Calculated properties

Sc₂B₃C (Imm2) | a learned potential, on a structure that the potential relaxed and DFT didn't | volume after relaxation with a machine-learning interatomic potential instead of DFT 9.33 Å³/atom | MLIP formation energy (MLIP-relaxed structure, no DFT relaxation) -0.797 eV per atom | MLIP energy above competing phases (MLIP-relaxed structure, no DFT relaxation) 15 meV per atom